DFT (r2SCAN) run on Y3NiAl4 (Im-3m) (remark: doubtful: the cell and its end members may not have kept one structure) finished: formation energy referenced to the Pm-3m phases of YAl and NiAl = 334.7 meV/atom